| Crystal | Space group | Theory | Result |
|---|---|---|---|
| Sn3Ge2CPb2 | R3m | DFT-LDA | unit cell volume (hexagonal axes) 640.9 Å³; number of formula units Z 3 |
| rhombohedral Cu<sub>4</sub>Si<sub>3</sub>O<sub>8</sub> | R-3m, rhombohedral | r2SCAN+U | conventional cell volume (hexagonal axes) 430.7 Å³; number of atoms in the cell 45 |
| bcc Li | - | r2SCAN meta-GGA | cell volume (2 atoms) 42.14 Å³ |
| hexagonal AlV<sub>3</sub>Nb<sub>2</sub> | P6<sub>3</sub>/mmc, hexagonal | r2SCAN+rVV10 | cell volume 180.9 Å³; number of formula units Z 2 |